Ca1 Cu4 Pd1 [F-43m, #216] / OFR2 / unit-cell volume 340.8 Å³ / number of formula units Z 4
C8 Mg1 Sr3 [Cm, #8] / HSE06 / unit-cell volume 425.1 Å³ / number of formula units Z 2
Al7 Co9 [Pm-3m, #221] / r2SCAN / unit-cell volume (Z = 1) 182.4 Å³
wurtzite zinc(II) oxide [P6_3mc, #186] / PBE / unit-cell volume 49.64 Å³ / number of atoms in the cell 4